With r2SCAN+rVV10, we obtain for MnNi6Ge in Fm-3m a cell volume of 352.0 Å³, a number of formula units Z of 4 and a volume per atom of 11.00 Å³.
Calculations on DyCo2Ni in R-3m with DFT (PBE) yield a cell volume (hexagonal axes) of 516.2 Å³ and a number of atoms in the cell of 36.
With PET-OMat-S (machine-learned potential), we obtain for ZnSiN2 in R-3m a cell volume (hexagonal axes) of 105.5 Å³, a number of atoms in the cell of 12 and a volume per atom of 8.793 Å³.
With PBE+U, we obtain for Zn2CrGaO5 in P6_3/mmc a cell volume (18 atoms) of 205.4 Å³ and a volume per atom of 11.41 Å³.
With DFT (PBEsol), we obtain for Y3NiIn5 in P-62m a cell volume (9 atoms) of 204.6 Å³ and a volume per atom of 22.73 Å³.
With GFN1-xTB (tight binding), we obtain for ordered Ge0.2Si0.8C in Cm a cell volume (20 atoms) of 229.2 Å³.
With r2SCAN+rVV10, we obtain for PtWO4 in Cmmm a cell volume (Z = 2) of 164.6 Å³.
Calculations on LaRhGe3 in I4mm with DFT (PBEsol) yield a cell volume of 194.3 Å³ and a number of formula units Z of 2.